DFT results

| Crystal | Space group | Case | Method | Conduction band edge spin splitting (r2SCAN+G0W0 with SOC) [eV] | Position of the lowest empty d state relative to the CBM from r²SCAN-based G₀W₀ with spin-orbit coupling [eV] |
|---|---|---|---|---|---|
| monoclinic V$_2$O$_3$ | C2/c, no. 15 | start: r²SCAN | spin-polarised G₀W₀@r2SCAN (with PBEsol+U's spin-orbit coupling added) | 0.00 | 0.00 |